Calculated properties

Compound	Space group	System	Theory	Share of the density of states projected onto magnetic ions at the poorer gap edge in dynamical mean-field theory (0 if there is no gap or a wide band sets it) [%]
Rb₂HgNiF₆	Fm3̄m	double counting: following, kelvin: 600	PBEsol+DMFT at 600 K	3